Calculated properties

Task: estimate the PBEsol+SOC result for MnCr7 (space group I4/mmm) (remark: doubtful: the run may have ended in a false, metastable or unconverged electronic or spin state).
Answer: magnetic moment 0.01 μB per formula unit